compound	space group	case	theory	remark	magnetic moment [μB per atom]
Y5V2O12	P-1	-	r2SCAN+U	-	0.00
HfNi12Al3	P4/mmm	-	DFT (r2SCAN)	-	0.15
Y3C6Te4	P-3m1	-	rev-vdW-DF2	-	0.00
MgS (magnesium sulfide)	F-43m	-	r2SCAN+rVV10	-	0.00
NiPdAu	P4/nmm	-	DFT (r2SCAN)	-	0.33
Ga2CrTeO8	Cmmm	(001) plane strained biaxially by -2.4%	TM	-	0.17
KIr2F11	I4/mcm	-	DFT (r2SCAN)	-	0.00
Mg2Mn12As7	Pm	-	DFT (r2SCAN)	-	0.00
Mn2Fe3Pt2Pd	Pmm2	-	HISS	not the ground state	2.45
HfTi3	P63/mmc	-	DFT (r2SCAN)	-	0.00
Cr4Co11H15	I4/m	-	DFT (r2SCAN)	-	0.00
Y2FeIr4Ge3	P-4m2	-	DFT (r2SCAN)	-	0.00
Cs2NiBr5	I4mm	-	PBE0	-	0.12
Li2CdSiTe4	C2/m	-	HSE06+D3	-	0.00
Ni4Ag	I4/m	-	optB88-vdW+SOC	-	0.41
V4RuIr5	P4/mmm	-	DFT (r2SCAN)	-	0.00
Mn3N4	Pnma	-	DFT (r2SCAN)	-	0.00
V5CrGa2	P-4m2	-	DFT (r2SCAN)	-	0.04
Ni2RhS4	Imma	-	r2SCAN+rVV10	the magnetic order is undecided	0.03
RbKNaCuF6	F-43m	-	HSEsol	-	0.20
Mn4Nb2O9	P-3c1	-	DFT (LDA)	in its own antiferromagnetic order	0.00
CdGaSbS	R3m	-	r2SCANh	-	0.00
CoTi3V2(PO4)6	P1	-	r2SCAN+U	-	0.25
C14H14CuN4O6	P-1	-	r2SCAN+rVV10	-	0.03
AgCr2Te4	Fd-3m	-	r2SCAN+rVV10	-	0.81
TiMn2Fe	F-43m	-	DFT (r2SCAN)	-	0.50
Al2Te2S	P21/c	-	r2SCAN+rVV10	-	0.00
HfAs2S2	R-3m	-	r2SCAN+rVV10	-	0.00
Ba5V5O14	P-3m1	-	DFT (r2SCAN)	-	0.04
KU2S6	Immm	-	DFT (PBEsol)	doubtful: the k-mesh, or the interpolation on it, may be too coarse	0.39
(0001)-oriented hexagonal TbH3O3 surface	P63/m	film thickness 7.0 Å	DFT (r2SCAN)	-	0.86
NiCu	Pm-3m	-	DFT (PBEsol)	-	0.08